Computed values

formula & symmetry & functional & result \\
\hline
Pd4AuSn & C2/m & r²SCAN & conventional cell volume 193.0 Å³; number of atoms in the cell 12 \\
SrCa5Zn4 & P4/mmm, tetragonal & r²SCAN & conventional cell volume 288.0 Å³; number of formula units Z 1; volume per atom 28.80 Å³ \\
Ga2Se2S & Cc & r²SCAN+rVV10 & conventional cell volume (20 atoms) 476.0 Å³; volume per atom 23.80 Å³ \\
Mg4Te3S & P-43m, cubic & PET-MAD-S 1.6 (machine-learned potential) & conventional cell volume (8 atoms) 244.7 Å³ \\
C10H11CdNO8 & P-1, triclinic & r²SCAN+rVV10 & conventional cell volume (62 atoms) 569.8 Å³ \\
CsLiMoO4 & F-43m, cubic & AM05 & conventional cell volume 600.1 Å³; number of formula units Z 4; volume per atom 21.43 Å³ \\
BaPdAgCd & R3m & MACE-MPA-0 (machine-learned potential) & conventional cell volume (hexagonal axes) 332.6 Å³; number of atoms in the cell 12 \\
K2GaInO4 & P2/m & HSE & conventional cell volume 106.5 Å³; number of atoms in the cell 8; volume per atom 13.31 Å³ \\